crystal	symmetry	theory	result
Al$_{2}$In$_{2}$PSb$_{3}$	R3m	vdW-DF-C09	unit cell volume (hexagonal axes) 720.6 Å³; number of atoms in the cell 24
Sr2NiGa5Si	Ama2	r2SCAN	unit cell volume 2984 Å³; number of atoms in the cell 144; volume per atom 20.72 Å³